Calculated properties

- Cu2CdO4 (No. 88): HSE06, on the structure from r²SCAN+U, of the electrons alone, at long wavelengths index of refraction calculated with HSE06 2.720, optical birefringence from the HSE06 hybrid functional 0.619
- KNdO2 (No. 166): HSE06, on the structure from r²SCANh, of the electrons alone, at long wavelengths index of refraction calculated with HSE06 1.825, optical birefringence from the HSE06 hybrid functional 0.166